HSE06+BSE run on tetragonal HfZrGe2O8 (space group I-4m2), +1.6% (100) biaxial strain finished: refractive index at 589 nm with excitons = 2.090